At the r2SCAN meta-GGA level, cubic Y4PdIn (F-43m) shows an In quadrupolar coupling magnitude of 221 MHz and a highest In NQR frequency of 36.9 MHz.
At the r2SCAN meta-GGA level, rhombohedral Y2Ru3Ir (R-3m) shows an yttrium 4d density of states at the Fermi energy per eV per yttrium atom of 0.23, a ruthenium 4d density of states at the Fermi energy per eV per ruthenium atom of 1.00 and an iridium 5d density of states at the Fermi energy per eV per iridium atom of 0.91.
At the the RPA on formation and cohesion (on r2SCAN's orbitals) level, monoclinic SiSeS (P2_1/c) shows an E_coh (RPA) of 3.83 eV per atom and an E_f (RPA) of -0.64 eV per atom.
At the r2SCAN meta-GGA level, cubic K2B6H6 (potassium closo-hexaborate) (Fm-3m) shows a H quadrupolar asymmetry parameter ηQ of 0.00, a H quadrupolar coupling magnitude of 0.134 MHz and a highest H NQR frequency of 0.100 MHz.
According to DFT-LDA, ZnAl3 (I4/mmm) has a calculated band-gap energy of 0.00 eV.
At the r2SCAN+rVV10 level, orthorhombic Tl3PaSe4 (Cmmm) shows a calculated lowest direct bandgap including spin-orbit interaction of 0.47 eV.
At the r2SCAN meta-GGA level, monoclinic Lu2Mo2C3 (C2/m) shows a stiffness matrix element C44 of 89.0 GPa, a stiffness matrix element C55 of 81.9 GPa, a stiffness matrix element C66 of 95.4 GPa, a stiffness matrix element C15 of -34.5 GPa, a stiffness matrix element C25 of 0.5 GPa and a stiffness matrix element C35 of -3.8 GPa.
At the r2SCAN meta-GGA level, monoclinic Rb2IrCl2F4 (C2/m) shows a Bader partial charge averaged over Rb sites of 0.90 e, a Bader partial charge averaged over Ir sites of 1.90 e, a Bader partial charge averaged over Cl sites of -0.55 e and a Bader partial charge averaged over F sites of -0.65 e.
According to r2SCAN+rVV10 with HSE06 band edges, a substitutional C impurity at the P site in monoclinic Sr2GaSiP (P2_1/m) has a (-/0) level relative to the valence band maximum of 0.28 eV and a (-/0) level's depth below the conduction band minimum of 0.16 eV.
According to HLE16, a substitutional Ga impurity at the Cd site (next to 4 S) in trigonal CdZn3S3Se (P3m1) (1 in 8) has a net spin magnetisation per cell of 0.984 Bohr magnetons and a maximum site-projected spin moment of 0.384 Bohr magnetons.
At the r2SCAN meta-GGA level, the 189Os Mössbauer effect in monoclinic K2Os(NO)(NO2)2Cl3 (P2_1/m) shows an Os Mössbauer isomer shift with respect to the ¹⁸⁹Ir source of 0.40 mm/s.
According to r2SCAN meta-GGA, Bi2CdPtO6 (R3) has an energy above hull (E_hull) of 60 meV/atom, an E_coh per atom of 3.90 eV per atom, a ρ_calc of 9.79 g/cm3 and a formation energy with SOC of -0.986 eV per atom.
According to HSE06 hybrid DFT, orthorhombic NbS2 (niobium disulphide) (Cmcm) has a calculated Eg (1L) of 0.69 eV.
At the PBEsol+DMFT at 600 K with U = 9 eV level, monoclinic ZrVO4 (P2/c) (u: 9.0, double counting: following, bands: pbesol, kelvin: 600) shows a magnetic-ion character at the poorer band edge in DMFT, set to 0 if gapless or if a wide band determines the gap of 81 %.
At the r2SCAN + spin-orbit coupling level, triclinic C11H14N4O7 (P-1) shows an energy separation of the spin-split valence bands of 0.00 meV, a valence-band spin-splitting coefficient α of 0.00 eV Å, a spin splitting ΔCB of 0.00 meV and a conduction-band spin-splitting coefficient α of 0.00 eV Å.
At the r2SCAN meta-GGA level, cubic Ti2VW (F-43m) shows a net spin moment of 0.59 μB/atom.